- trigonal HfMo2O8 [P-31c, No. 163], F atom occupying an O lattice site (F_{O}), site multiplicity 12, Wyckoff letter i, coordinates 0.05, 0.36, 0.8: r²SCAN+rVV10 with HSE06 band edges (remark: further charges may be stable) zero-phonon line for hole capture in charge state 0 3.76 eV, Franck–Condon shift for hole capture at charge 0 0.95 eV, mean phonon energy ħω for hole capture at q = 0 87 meV, emission maximum assuming radiative hole capture by a center of charge 0 2.81 eV, luminescence band width at 300 K for capture of a hole by the defect with charge 0 0.70 eV
- Ba2HfO4 [I4/mmm, No. 139], Mn atom occupying a Hf lattice site (Mn_{Hf}): r²SCAN with HSE06 band edges (remark: further charges may be stable) zero-phonon line for hole capture in charge state -1 2.66 eV, Franck–Condon shift for hole capture at charge -1 1.01 eV, mean phonon energy ħω for hole capture at q = -1 69 meV, HR factor S, lower limit (h⁺ capture, charge state -1) 14.7, classical barrier ΔEb for non-radiative hole capture in the -1 charge state 0.67 eV, emission maximum assuming radiative hole capture by a center of charge -1 1.65 eV
- Al7BN8 [Cm, No. 8], Cr atom occupying an Al lattice site (Cr_{Al}), 4b site (0.34, 0.24, 0.17): DD-RSH-CAM zero-phonon line for hole capture in charge state -1 3.83 eV, Franck–Condon shift for hole capture at charge -1 0.91 eV, mean phonon energy ħω for hole capture at q = -1 86 meV, HR factor S, lower limit (h⁺ capture, charge state -1) 10.6, classical barrier ΔEb for non-radiative hole capture in the -1 charge state 2.32 eV, emission maximum assuming radiative hole capture by a center of charge -1 2.91 eV
- Ca2SnO4 [Pbam, No. 55], N atom occupying an O lattice site (N_{O}), 4g (0.23, 0.05, 0): r²SCAN with HSE06 band edges zero-phonon line for hole capture in charge state -1 2.53 eV, Franck–Condon shift for hole capture at charge -1 0.99 eV, mean phonon energy ħω for hole capture at q = -1 52 meV, HR factor S, lower limit (h⁺ capture, charge state -1) 18.9, classical barrier ΔEb for non-radiative hole capture in the -1 charge state 0.59 eV, emission maximum assuming radiative hole capture by a center of charge -1 1.53 eV
- Mg2GeSiN4 [Pmn21, No. 31], Al atom occupying a Ge lattice site (Al_{Ge}): r²SCAN with HSE06 band edges (remark: further charges may be stable) 0–0 transition energy for electron capture starting from charge state 0 2.93 eV, relaxation energy E_rel (electron capture, initial charge 0) 0.62 eV, mean energy of the phonons coupled to electron capture by a center of charge 0 76 meV, lower bound on the Huang–Rhys factor S for electron capture in charge state 0 8.2, classical barrier for nonradiative electron capture in the 0 charge state 2.15 eV, free-to-bound emission peak (radiative electron capture, initial q = 0) 2.31 eV
- wurtzite CdSe, Ta atom occupying a Cd lattice site (Ta_{Cd}): DD-RSH-CAM (remark: further charges may be stable) zero-phonon line for hole capture in charge state +1 1.22 eV, Franck–Condon shift for hole capture at charge +1 0.33 eV, mean phonon energy ħω for hole capture at q = +1 24 meV, HR factor S, lower limit (h⁺ capture, charge state +1) 14.1, classical barrier ΔEb for non-radiative hole capture in the +1 charge state 0.59 eV, emission maximum assuming radiative hole capture by a center of charge +1 0.89 eV
- ordered Mg0.5Cd0.5Te [Pmn21, No. 31], Cd self-interstitial (Cd_{i}): r²SCAN+rVV10 with HSE06 band edges (remark: further charges may be stable) zero-phonon line for hole capture in charge state 0 1.34 eV, Franck–Condon shift for hole capture at charge 0 0.32 eV, mean phonon energy ħω for hole capture at q = 0 21 meV, HR factor S, lower limit (h⁺ capture, charge state 0) 14.9, classical barrier ΔEb for non-radiative hole capture in the 0 charge state 0.84 eV, emission maximum assuming radiative hole capture by a center of charge 0 1.03 eV
- beta-AgVO3 [Cm], F on O's site, site 2a at 0.29 0 0.62: r²SCAN with HSE06 band edges (remark: further charges may be stable) zero-phonon line for hole capture in charge state 0 1.60 eV, Franck–Condon shift for hole capture at charge 0 0.55 eV, mean phonon energy ħω for hole capture at q = 0 76 meV, HR factor S, lower limit (h⁺ capture, charge state 0) 7.3, emission maximum assuming radiative hole capture by a center of charge 0 1.05 eV
- defect chalcopyrite CdAl2Te4 [I-4, No. 82], Te monovacancy (V_{Te}): r²SCAN+rVV10 with HSE06 band edges zero-phonon line for hole capture in charge state -1 1.50 eV, Franck–Condon shift for hole capture at charge -1 0.40 eV, emission maximum assuming radiative hole capture by a center of charge -1 1.10 eV, luminescence band width at 300 K for capture of a hole by the defect with charge -1 0.35 eV
- β-CdP2 [P43212], Ge on P's site, site 8b at 0.19 0.71 0.43: r²SCAN with HSE06 band edges 0–0 transition energy for electron capture starting from charge state 0 1.35 eV, relaxation energy E_rel (electron capture, initial charge 0) 0.17 eV, mean energy of the phonons coupled to electron capture by a center of charge 0 24 meV, lower bound on the Huang–Rhys factor S for electron capture in charge state 0 7.1, classical barrier for nonradiative electron capture in the 0 charge state 2.05 eV, free-to-bound emission peak (radiative electron capture, initial q = 0) 1.18 eV
- HfZr3O8 [P1], Nb on Zr's site, site 1a at 0.53 1.0 0.5: DD-RSH-CAM zero-phonon line for hole capture in charge state 0 4.16 eV, Franck–Condon shift for hole capture at charge 0 1.09 eV, mean phonon energy ħω for hole capture at q = 0 77 meV, HR factor S, lower limit (h⁺ capture, charge state 0) 14.2, classical barrier ΔEb for non-radiative hole capture in the 0 charge state 2.18 eV, emission maximum assuming radiative hole capture by a center of charge 0 3.07 eV
- Ca3InP3 [Pnma, No. 62], P self-interstitial (P_{i}): r²SCAN with HSE06 band edges (remark: further charges may be stable) 0–0 transition energy for electron capture starting from charge state +1 1.03 eV, relaxation energy E_rel (electron capture, initial charge +1) 0.64 eV, mean energy of the phonons coupled to electron capture by a center of charge +1 21 meV, lower bound on the Huang–Rhys factor S for electron capture in charge state +1 30.0, classical barrier for nonradiative electron capture in the +1 charge state 0.06 eV
- Mo2SeS3 [P3m1], Se on Mo's site, site 1b at 1/3 2/3 0.49: r²SCAN+rVV10 with HSE06 band edges zero-phonon line for hole capture in charge state -1 0.77 eV, Franck–Condon shift for hole capture at charge -1 0.04 eV, emission maximum assuming radiative hole capture by a center of charge -1 0.73 eV, luminescence band width at 300 K for capture of a hole by the defect with charge -1 0.10 eV
- C12H12CdCl2N2O2 [P-1, No. 2], N monovacancy (V_{N}): r²SCAN+rVV10 with HSE06 band edges 0–0 transition energy for electron capture starting from charge state +1 1.84 eV, relaxation energy E_rel (electron capture, initial charge +1) 0.35 eV, mean energy of the phonons coupled to electron capture by a center of charge +1 134 meV, classical barrier for nonradiative electron capture in the +1 charge state 1.58 eV, free-to-bound emission peak (radiative electron capture, initial q = +1) 1.49 eV
- Ba2NdSbO6 [R-3, No. 148], N atom occupying an O lattice site (N_{O}): r²SCAN with HSE06 band edges (remark: further charges may be stable) 0–0 transition energy for electron capture starting from charge state 0 3.41 eV
- CaSiO3-walstromite, N atom occupying an O lattice site (N_{O}), site multiplicity 2, Wyckoff letter i, coordinates 0.45, 0.69, 0.86: r²SCAN with HSE06 band edges 0–0 transition energy for electron capture starting from charge state 0 4.07 eV, relaxation energy E_rel (electron capture, initial charge 0) 1.39 eV, mean energy of the phonons coupled to electron capture by a center of charge 0 83 meV, lower bound on the Huang–Rhys factor S for electron capture in charge state 0 16.7, classical barrier for nonradiative electron capture in the 0 charge state 1.29 eV, free-to-bound emission peak (radiative electron capture, initial q = 0) 2.68 eV